With r2SCAN+rVV10, we obtain for Rb4La3SbS8 in R-3m an E above hull of 25 meV atom⁻¹, a crystal binding energy relative to isolated atoms of 4.55 eV atom⁻¹, a mass density of 3.99 g cm⁻³ and a ΔHf (incl. SOC) of -1.835 eV atom⁻¹.